{"formula": "orthorhombic intermetallic LaAuGaAl2", "sg": "Imm2", "xc": "r2SCAN", "N(EF) with SOC [per eV per atom]": 0.24}